Computed values

* Mo3Zn2O8 (#186), at 600 K: r²SCAN+U median mean free path of heat carriers 30 nm, median phonon group velocity (heat-carrying modes) 3.6 km s⁻¹, median relaxation time τ of the heat carriers 6.5 ps
* Sc2Te3O9 (#176), at 600 K: r²SCAN median mean free path of heat carriers 10 nm, median phonon group velocity (heat-carrying modes) 2.0 km s⁻¹, median relaxation time τ of the heat carriers 4.6 ps